{"formula": "BaCoNiP₂", "sg": "I-4m2", "xc": "r2SCAN", "maximum ρλ over the transport axes [×10⁻¹⁶ Ω m²]": 26.8}
{"formula": "Ca3Ni8Zn", "sg": "R3m", "xc": "r2SCAN", "maximum ρλ over the transport axes [×10⁻¹⁶ Ω m²]": 27.8, "spin polarization P of the electric current [%]": -31}
{"formula": "Fe₁₃Ge₂", "sg": "P-1", "xc": "r2SCAN", "maximum ρλ over the transport axes [×10⁻¹⁶ Ω m²]": 15.6, "spin polarization P of the electric current [%]": 65}
{"formula": "SrRh4Si4", "sg": "P42/nmc", "xc": "r2SCAN", "maximum ρλ over the transport axes [×10⁻¹⁶ Ω m²]": 22.0}